DFT results

Within r2SCAN with spin–orbit coupling, holes in cubic spinel ZnIn2O4 (remark: The holes are so heavy that they may hop rather than move in bands, which the calculation assumes) is found to have a thermopower S with 1e+18 carriers/cm³ at 900 K of 919 μV/K, a thermopower S with 1e+19 carriers/cm³ at 900 K of 721 μV/K, a thermopower S with 1e+20 carriers/cm³ at 900 K of 522 μV/K and a thermopower S with 1e+21 carriers/cm³ at 900 K of 323 μV/K.
As measured, Ag8GeTe6 (F-43m) has a density of 7.22 g/cm³ (298 K, directly measured density) and a formation enthalpy of -245 kJ/mol, or -0.1693 eV/atom (298 K, EMF). triclinic Ag8GeTe6 (space group P1, No. 1) was studied in r2SCAN+rVV10, where its E above hull equals 14 meV per atom, its cohesive energy equals 3.02 eV per atom, its theoretical density equals 7.28 g/cm^3 and its DFT+SOC formation energy equals -0.055 eV per atom.
Within r2SCAN+rVV10 shifted to the HSE06 gap, triclinic Nd(NH2SO3)3·2H2O (space group P-1, No. 2) is found to have a static refractive index n(0) of 1.60, an electronic contribution to the dielectric constant of 2.57, an index of refraction n for 589 nm light of 1.62, a long-wavelength refractive-index anisotropy of 0.026, a 589 nm birefringence of 0.027 and an Abbe number (νd) of 76.
Within r2SCAN meta-GGA, orthorhombic GaY4N5 (space group Imm2, No. 44) is found to have a formation energy of -1.38 eV per atom.
C6H4IN3 (space group Cmce) was studied in r2SCAN+rVV10, where its 5p orbital population per I atom (occupied states) equals 4.7 and its centroid of the occupied I 5p PDOS (E_VBM = 0) equals -2.80 eV.
Within r2SCAN meta-GGA, triclinic Ca2Al3O6F (space group P-1, No. 2) is found to have a 3p orbital population per Al atom (occupied states) of 0.7, a centroid of the occupied Al 3p PDOS (E_VBM = 0) of -2.84 eV, a 2p orbital population per O atom (occupied states) of 5.3, a centroid of the occupied O 2p PDOS (E_VBM = 0) of -1.80 eV, a 2p orbital population per F atom (occupied states) of 5.8 and a centroid of the occupied F 2p PDOS (E_VBM = 0) of -2.73 eV.
When AlF3 (R-3c) is measured, the cohesive energy is 510 kcal/mol (298 K). alpha-AlF3 was studied in AFQMC on cohesion (with the RPA's size correction), where its AFQMC cohesive energy equals 5.43 eV per atom and its proportion of the cohesion energy arising from correlation effects equals 23.5 %.
Within r2SCAN+rVV10, BiSe2 (space group C2/m) is found to have a first-neighbor distance r(Se–Se) of 2.38 Å and a shortest Bi–Se distance of 2.69 Å.
The point defect Ge_Ga (next to 6 Ga, 3 Nb and 3 V) in trigonal Nb3VGa2C2 (space group P3m1, No. 156) (1 in 8) was studied in HSE06 hybrid DFT, where its density of states within about 0.4 eV of the Fermi energy equals 0.343 states/eV per atom.
tetragonal MgCuZn2Se4 (space group I-42m, No. 121) was studied in GGA-PBEsol, where its formation energy equals -0.60 eV per atom.
Within GGA-PBEsol, rhombohedral Ga5N3As2 (space group R3m, No. 160) (+1% biaxial strain in the (10-10) plane) is found to have a softest optical mode frequency at q = 0 (negative if unstable) of 44.44 1/cm.
triclinic C16H20Cl2CuN8O6 (space group P-1, No. 2) was studied in r2SCAN+rVV10, where its hydrostatic pressure coefficient of the energy gap equals -31.6 meV/GPa, its calculated V(dE_g/dV) equals 0.54 eV, its calculated derivative of the smallest direct gap with respect to ln V equals 0.52 eV and its modulus of hydrostatic compression equals 17.1 GPa.